compound, symmetry, method, result
orthorhombic Rh-Ag-Au compound RhAg₆Au₂, Immm, DFT (PBEsol), conventional cell volume 295.4 Å³; number of atoms in the cell 18
monoclinic indium gallium aluminum phosphide InGa₂AlP₄, Cm, GFN1-xTB (tight binding), conventional cell volume 366.2 Å³; number of formula units Z 2
monoclinic BaTeP₂O₈, C2/m, DFT (r2SCAN), conventional cell volume (Z = 2) 357.4 Å³
cubic lithium silver germanide LiAg₂Ge, Fm3̄m, DFT (PBEsol), conventional cell volume 249.9 Å³; number of formula units Z 4